Calculated properties

Crystal & Symmetry & Theory & Maximum local spin magnetic moment μ$_{spin}$ within a sphere [μ_B] \\
\hline
Ga$_{2}$MnCl$_{8}$ & C2/m & r2SCAN+U+rVV10 & 4.50 \\
VCo6Al5 & Cmmm & r2SCAN & 0.87 \\